| Crystal | Space group | Method | Atomic volume [A^3/atom] |
|---|---|---|---|
| monoclinic BiY₂Rb₃Se₆ | C2/m | r²SCAN+rVV10 | 30.7 |